First-principles data

AgCl (P63/mmc) by hybrid DFT (HSE06) -> unit cell volume (4 atoms) 87.56 Å³
K$_3$CeY$_2$Se$_6$ (C2/m, no. 12) by r2SCAN+rVV10 -> volume of the conventional unit cell 705.8 Å³, number of atoms in the cell 24
Mg$_3$CuGa$_2$Al$_3$ (P$\bar{6}$2m, no. 189) by hybrid DFT (HSE06) -> cell volume V 158.9 Å³, number of formula units Z 1, volume per atom 17.65 Å³
HgZnSe2 (R3m) by DFT-PBEsol -> volume of the unit cell (hexagonal axes) 306.8 Å³, number of formula units Z 3, volume per atom 25.57 Å³
Ru$_7$Rh (P$\bar{6}$m2, no. 187) by WC -> unit-cell volume (Z = 1) 107.7 Å³, volume per atom 13.47 Å³
AgAuO$_2$ (Cmcm, no. 63) by MACE-MPA-0 (machine-learned potential) -> unit cell volume (Z = 4) 254.0 Å³
TiPd$_5$Zn (P4/mmm, no. 123) by DFT-PBEsol -> volume of the unit cell (7 atoms) 106.0 Å³, volume per atom 15.15 Å³
K2CdGeS4 (I-42m) by r2SCAN+rVV10 -> conventional cell volume 382.7 Å³, number of atoms in the cell 16
ZrPdPtTl (F$\bar{4}$3m, no. 216) by OFR2 -> cell volume 288.3 Å³, number of atoms in the cell 16
HfZr2TiS8 (C222) by DFT (r2SCAN) -> volume of the unit cell (24 atoms) 551.9 Å³, volume per atom 23.00 Å³
MoNi$_3$Co$_2$ (P$\bar{6}$m2, no. 187) by DFT-PBEsol -> unit-cell volume 68.22 Å³, number of atoms in the cell 6
BaLuO$_6$Br (P312, no. 149) by vdW-DF2 -> cell volume (9 atoms) 153.1 Å³
LiBePO$_4$ (lithium beryllium phosphate) (Pnn2, no. 34) by r2SCAN+rVV10 -> unit-cell volume (Z = 4) 310.5 Å³, volume per atom 11.09 Å³
Bi$_2$Sn$_3$Sb$_6$ (R3m, no. 160) by vdW-DF2 -> unit cell volume (hexagonal axes) 1210 Å³, number of atoms in the cell 33, volume per atom 36.66 Å³
Ni$_7$Al$_2$O$_{10}$ (Pmma, no. 51) by r2SCAN+U -> cell volume (38 atoms) 351.1 Å³
Li$_4$Mg$_{24}$Zn$_8$Hf$_3$O$_{40}$ (P1, no. 1) by DFT (r2SCAN) -> unit cell volume 763.9 Å³, number of formula units Z 1